With r2SCAN+rVV10 with HSE06 band edges, we obtain for a vacant Sb site (VSb) in GeSb4S7 (space group P21/m, monoclinic) (site 2e at 0.85 0.25 0.45) (remark: further charges may be stable) a (1+/1-) transition level above the valence band of 0.52 eV, a (1+/1-) transition level below the conduction band of 1.11 eV, a (1-/3-) transition level above the valence band of 0.54 eV and a (1-/3-) transition level below the conduction band of 1.09 eV.

With DFT-PBEsol, we obtain for La4N3 (space group Pm-3m, cubic) (remark: without LO-TO splitting) an ω_max(Γ) of 276 cm⁻¹.

Calculations on La2Bi2O7 (space group Fd-3m) with DFT-r2SCAN yield a total magnetic moment per atom of 0.0 μB/atom.

Calculations on double perovskite Ca2CrTaO6 with r2SCAN+U yield a nearest-neighbour Ta–O distance of 1.98 Å, a nearest-neighbour Cr–O distance of 1.99 Å and a nearest-neighbour Ca–O distance of 2.34 Å.